formula & symmetry & method & result \\
\hline
α-MgCl$_{2}$ & #166 & r2SCAN+D4 & unit cell volume (hexagonal axes, Z = 3) 200.3 Å³; volume per atom 22.26 Å³ \\
Sc4Rh2PtIn & R-3m & DFT-r2SCAN & unit cell volume (hexagonal axes) 438.0 Å³; number of atoms in the cell 24 \\
Cs$_{2}$ZrSnTe$_{4}$ & #57 & r2SCAN+rVV10 & unit cell volume (32 atoms) 1203 Å³ \\
BaZnGe$_{2}$O$_{6}$ & #148 & DFT-PBEsol & unit cell volume (hexagonal axes, 30 atoms) 422.5 Å³ \\